First-principles data

1. PtIrSe4 (space group P2/m, no. 10): r2SCAN+rVV10 energy of exfoliation 44.4 meV/Å², energy per atom required to isolate a layer from the bulk 177 meV/atom, single-layer electronic density of states at the Fermi energy 0.69 per eV per atom, monolayer WF 5.72 eV
2. CrSbSe4 (space group C2/m, no. 12): r2SCAN+rVV10 energy of exfoliation 19.1 meV/Å², energy per atom required to isolate a layer from the bulk 77 meV/atom, exfoliation energy for a more favorable stacking order 19.5 meV/Å², single-layer electronic density of states at the Fermi energy 0.23 per eV per atom, monolayer WF 6.02 eV
3. NaOsOCl4 (space group C2/m, no. 12): r2SCAN+rVV10 energy of exfoliation 14.9 meV/Å², energy per atom required to isolate a layer from the bulk 53 meV/atom, monolayer ionization energy 6.91 eV
4. BiSb7Te12 (space group C2/m, no. 12): r2SCAN+rVV10 energy of exfoliation 19.9 meV/Å², monolayer ionization potential 5.15 eV, areal magnetization of an isolated monolayer 0 μB per nm², computed band gap increase from bulk to freestanding monolayer 0.62 eV, vacuum level offset ΔE_vac between the two sides of an isolated layer 0.00 eV
5. UNI (space group P4/nmm, no. 129): r2SCAN+rVV10 energy of exfoliation 18.5 meV/Å², energy per atom required to isolate a layer from the bulk 47 meV/atom, single-layer electronic density of states at the Fermi energy 0.49 per eV per atom, monolayer WF 4.45 eV
6. TiS5 (space group Cmcm): r2SCAN+rVV10 energy of exfoliation 18.5 meV/Å², energy per atom required to isolate a layer from the bulk 58 meV/atom, monolayer WF 5.22 eV, layer thickness between outermost atomic planes 4.77 angstrom, basal spacing of the crystal 6.41 angstrom
7. TlNbOI4 (space group C2, no. 5): r2SCAN+rVV10 energy of exfoliation 16.9 meV/Å², energy per atom required to isolate a layer from the bulk 79 meV/atom, monolayer ionization energy 6.15 eV
8. NbTe2 (space group P63/mmc): r2SCAN+rVV10 energy of exfoliation 22.3 meV/Å², E_exf (no vdW term) 4.86 meV/Å²
9. CaPb2P2 (space group P63/mmc, no. 194): r2SCAN+rVV10 energy of exfoliation 12.7 meV/Å², energy per atom required to isolate a layer from the bulk 36 meV/atom, exfoliation energy for a more favorable stacking order 23.3 meV/Å²
10. 1T-VSe2 (space group P-3m1): r2SCAN+rVV10 energy of exfoliation 22.9 meV/Å²